BeSiN₂ (P-4m2) was studied in r²SCAN+rVV10, where its modulus of rigidity equals 194 GPa and its E-modulus equals 463 GPa.